- MgZn2-type KNa2: anisotropic Eliashberg theory in PBEsol superconducting transition temperature from anisotropic Eliashberg theory 0.0 K
- LuNiPb (space group F-43m): anisotropic Eliashberg theory in PBEsol superconducting transition temperature from anisotropic Eliashberg theory 1.5 K
- SrSn2 (space group No. 194): anisotropic Eliashberg theory in PBEsol superconducting transition temperature from anisotropic Eliashberg theory 0.6 K
- ScZr3N4 (space group No. 221): anisotropic Eliashberg theory in PBEsol superconducting transition temperature from anisotropic Eliashberg theory 3.5 K